Calculated properties

| Formula | Symmetry | Theory | Remark | Result |
|---|---|---|---|---|
| K2LaBiS4 | #10 | PBEsol+D3(BJ) | - | volume of the conventional unit cell (8 atoms) 208.9 Å³ |
| Sr2LaNbO6 | #87 | DFT (r2SCAN) | - | volume of the conventional unit cell (Z = 2) 304.1 Å³ |
| BaBiSbO6 | #149 | DFT (r2SCAN) | - | volume of the conventional unit cell 150.0 Å³; number of atoms in the cell 9 |
| Mg4Ti5N9 | #12 | DFT (r2SCAN) | - | volume of the conventional unit cell (36 atoms) 348.8 Å³ |
| ZrWCrC | #187 | DFT (r2SCAN) | - | volume of the conventional unit cell 109.5 Å³; number of atoms in the cell 8; volume per atom 13.68 Å³ |
| TiMo3N4 | P2/m | WC | - | volume of the conventional unit cell 78.43 Å³; number of atoms in the cell 8; volume per atom 9.804 Å³ |
| Zr2MnFe3 | #194 | DFT (r2SCAN) | - | volume of the conventional unit cell (12 atoms) 183.1 Å³; volume per atom 15.26 Å³ |
| W2AlGeB2 | #38 | DFT (PBEsol) | - | volume of the conventional unit cell (Z = 2) 138.4 Å³ |
| cesium hexabromotungstate(IV) (Cs2WBr6) | #225 | DFT (PBEsol) | - | volume of the conventional unit cell 1175 Å³; number of formula units Z 4 |
| K2PbSnIBrCl4 | #2 | r2SCAN+rVV10 | - | volume of the conventional unit cell 662.2 Å³; number of atoms in the cell 20 |
| YCu4Ga | #65 | DFT (PBEsol) | - | volume of the conventional unit cell (Z = 2) 177.0 Å³ |
| AgCd2GaS4 | Pmn21 | DFT (r2SCAN) | - | volume of the conventional unit cell (Z = 2) 375.2 Å³; volume per atom 23.45 Å³ |
| Li3Mg | #225 | MACE-MPA-0 (machine-learned potential) | - | volume of the conventional unit cell (16 atoms) 326.5 Å³ |
| BTl3Al3Sb7 | #160 | DFT (r2SCAN) | - | volume of the conventional unit cell (hexagonal axes, Z = 3) 1304 Å³ |
| Ba3SrCa4Sb4 | #38 | DFT (PBEsol) | - | volume of the conventional unit cell 850.6 Å³; number of atoms in the cell 24; volume per atom 35.44 Å³ |
| lutetium molybdate (Lu2Mo3O12) | #155 | DFT (PBE) | - | volume of the conventional unit cell (hexagonal axes, 51 atoms) 1087 Å³ |
| Nb2Co3Ir3 | #69 | PET-OMat-S (machine-learned potential) | - | volume of the conventional unit cell (32 atoms) 441.5 Å³ |
| LiScNiSi | F-43m | MACE-MPA-0+D3(BJ) (machine-learned potential) | - | volume of the conventional unit cell 203.8 Å³; number of formula units Z 4 |
| LaAlGeO5 | Pbam | DFT (r2SCAN) | - | volume of the conventional unit cell 369.0 Å³; number of atoms in the cell 32 |
| LiHTe | #26 | DFT (r2SCAN) | - | volume of the conventional unit cell 282.3 Å³; number of atoms in the cell 12 |
| IrAl2 | #71 | rev-vdW-DF2 | - | volume of the conventional unit cell (Z = 2) 85.08 Å³ |
| SrHf2Se4 | #63 | r2SCAN+rVV10 | - | volume of the conventional unit cell (28 atoms) 670.0 Å³ |
| D022 niobium trialuminide | - | DFT (PBEsol) | - | volume of the conventional unit cell (8 atoms) 125.0 Å³ |
| palladium diselenide (PdSe2) | #15 | r2SCAN+rVV10 | - | volume of the conventional unit cell 245.0 Å³; number of formula units Z 4; volume per atom 20.42 Å³ |
| SnGeSb2Te2Se3 | #8 | DFT (PBE) | - | volume of the conventional unit cell (18 atoms) 545.1 Å³ |
| PtNiCuAl3 | #156 | MACE-MPA-0 (machine-learned potential) | - | volume of the conventional unit cell (6 atoms) 79.36 Å³ |
| VPt5 | #65 | DFT (PBEsol) | - | volume of the conventional unit cell 175.3 Å³; number of atoms in the cell 12; volume per atom 14.61 Å³ |
| Mg2HfV2O6 | #62 | r2SCAN+U | - | volume of the conventional unit cell (44 atoms) 473.9 Å³ |
| Cs2SO4 | Pnma | BEEF-vdW | - | volume of the conventional unit cell (28 atoms) 618.8 Å³ |
| Pt5Te8 | P-3m1 | r2SCAN+rVV10 | - | volume of the conventional unit cell (Z = 1) 324.0 Å³ |
| TiCrNi2Sb2 | R3m | SevenNet-l3i5 (machine-learned potential) | - | volume of the conventional unit cell (hexagonal axes, Z = 3) 313.6 Å³ |
| Mn3PtC | P-4m2 | hybrid DFT (HSE06) | doubtful | volume of the conventional unit cell 66.73 Å³; number of formula units Z 1 |